First-principles data

Task: estimate the r²SCAN+rVV10 result for CuCoCr₂Te₆ (space group R3m).
Answer: unit cell volume (hexagonal axes, 120 atoms) 2880 Å³ and volume per atom 24.00 Å³

Task: estimate the BEEF-vdW result for Co2Al2Ge (space group P-3m1).
Answer: unit cell volume (Z = 1) 68.37 Å³

Task: estimate the PBEsol result for Ga₃AlN₂Sb₂ (space group Cmm2).
Answer: conventional cell volume 294.8 Å³ and number of atoms in the cell 16

Task: estimate the HSE06 result for Nb6ZrV2Cr3 (space group Cmmm).
Answer: unit cell volume 380.4 Å³ and number of atoms in the cell 24

Q: What does PBEsol give for titanium(III) nitride (TiN)?
A: The cell volume is 74.30 Å³ and the number of atoms in the cell is 8.

Q: What does r2SCAN give for Eu₂MgMoO₆ (space group C2/m)?
A: The volume of the conventional unit cell is 241.6 Å³ and the number of formula units Z is 2.

Task: estimate the PET-MAD-S 1.6 (machine-learned potential) result for Hf5ZrRh4Cu2 (space group I4/mmm).
Answer: cell volume 412.9 Å³ and number of atoms in the cell 24

Task: estimate the PBE result for Ta₂Nb₃N₅ (space group R-3m).
Answer: unit cell volume (hexagonal axes) 323.8 Å³ and number of atoms in the cell 30

Q: What does LDA give for PdPt₃Se₄S₄ (space group P-1)?
A: The conventional cell volume (Z = 1) is 238.0 Å³.

Q: What does r2SCAN give for YGeSi (space group Cmcm)?
A: The cell volume is 250.8 Å³ and the number of atoms in the cell is 12.

Q: What does SOGGA11-X give for CsRb2KI4 (space group Cmmm)?
A: The cell volume is 806.8 Å³ and the number of formula units Z is 2.

Task: estimate the r²SCAN+U result for Mg₁₅CoO₁₆ (space group R-3m).
Answer: volume of the unit cell (hexagonal axes, Z = 3) 893.8 Å³

Q: What does PBEsol give for Cr₃B₄ (space group Immm)?
A: The unit cell volume (14 atoms) is 108.9 Å³.

Q: What does r2SCAN give for InGa₃N₃As (space group R3m)?
A: The unit cell volume (hexagonal axes, Z = 3) is 361.8 Å³.

Task: estimate the LDA result for defect chalcopyrite zinc indium telluride.
Answer: volume of the unit cell 438.9 Å³ and number of formula units Z 2

Q: What does r2SCAN give for ScMg₂Ag₆ (space group C2/c)?
A: The conventional cell volume (Z = 4) is 651.6 Å³.

Task: estimate the r2SCAN result for BaSrCa2Zn2N4 (space group Amm2).
Answer: volume of the unit cell (20 atoms) 373.6 Å³

Task: estimate the HSE06 result for HfRh (space group Pmma).
Answer: volume of the unit cell 207.6 Å³ and number of atoms in the cell 12

Task: estimate the PET-OMat-S (machine-learned potential) result for Mn2AlGa (space group P4/mmm).
Answer: unit-cell volume 51.65 Å³, number of formula units Z 1 and volume per atom 12.91 Å³

Q: What does r2SCAN give for cadmium difluoride (CdF₂) (space group P4₂/mnm)?
A: The volume of the conventional unit cell (Z = 2) is 91.62 Å³.

Task: estimate the PET-OMAD-S (machine-learned potential) result for In2Al8P5Sb5 (space group Cm).
Answer: cell volume 1010 Å³, number of formula units Z 2 and volume per atom 25.24 Å³

Task: estimate the PBE result for muriate of potash (KCl).
Answer: unit cell volume 262.4 Å³, number of formula units Z 4 and volume per atom 32.80 Å³

Q: What does r2SCAN give for FeCo₄Ni₈ (space group C2/m)?
A: The unit cell volume is 277.5 Å³ and the number of atoms in the cell is 26.

Task: estimate the PBEsol result for Li₃Lu₂ScTe₆ (space group P-31m).
Answer: unit cell volume (Z = 1) 309.4 Å³

Q: What does r²SCAN0 give for potassium hexafluorotantalate(V) (KTaF₆) (space group R-3m)?
A: The unit cell volume (hexagonal axes) is 370.8 Å³ and the number of formula units Z is 3.

Task: estimate the PBE result for H₂PbFe₂As₂O₁₀ (space group C2/m).
Answer: conventional cell volume (34 atoms) 409.5 Å³

Task: estimate the PET-OMat-S (machine-learned potential) result for La₃Cu₄Al₂In₂ (space group Fmm2).
Answer: unit cell volume 969.7 Å³ and number of formula units Z 4

Task: estimate the r2SCAN result for Th₂Rh₃Sn₅ (space group Cmc2₁).
Answer: conventional cell volume 879.6 Å³ and number of atoms in the cell 40

Task: estimate the vdW-DF-C09 result for HgBrI (space group Cmc21) (remark: doubtful: it relaxed to a cell whose proportions differ from the given one's by over 8%).
Answer: cell volume V 377.8 Å³ and number of atoms in the cell 12

Q: What does r²SCAN+rVV10 give for YBiTe₃ (space group R-3m)?
A: The conventional cell volume (hexagonal axes) is 1049 Å³, the number of atoms in the cell is 30 and the volume per atom is 34.97 Å³.

Q: What does r²SCAN+rVV10 give for ZrSSe (space group P3m1)?
A: The volume of the unit cell (3 atoms) is 72.79 Å³.

Q: What does PET-OMAD-S (machine-learned potential) give for lonsdaleite (carbon) (space group P6₃/mmc)?
A: The volume of the conventional unit cell (4 atoms) is 22.56 Å³.